{"formula": "MnPd6Au12", "sg": "R-3, no. 148", "xc": "DFT (r2SCAN)", "quadrupole coupling size (Pd) [MHz]": 43.0, "highest NQR line (Pd) [MHz]": 12.6}
{"formula": "Ba2NbSbO6", "sg": "Pmmn, no. 59", "xc": "DFT (r2SCAN)", "quadrupole coupling size (Nb) [MHz]": 47.6, "highest NQR line (Nb) [MHz]": 7.49, "field gradient Vzz (Sb) [×10²¹ V/m²]": -30.2, "field gradient's asymmetry (Sb)": 0.54, "quadrupole coupling size (Sb) [MHz]": 397, "highest NQR line (Sb) [MHz]": 113}
{"formula": "C13H16N4OS", "sg": "P-1, no. 2", "xc": "r2SCAN+rVV10", "quadrupole coupling size (S) [MHz]": 37.7, "highest NQR line (S) [MHz]": 19.3}
{"formula": "Tl3Bi2CrSe6", "sg": "C2/m, no. 12", "xc": "r2SCAN+rVV10", "quadrupole coupling size (Cr) [MHz]": 4.35, "highest NQR line (Cr) [MHz]": 2.18}